Simulation summary

compound & space group & method & lowest zone-center optical phonon frequency (negative if imaginary) [1/cm] \\
\hline
Co7 Ga1 & Fm$\bar{3}$m, no. 225 & HSE06 & 146.6 \\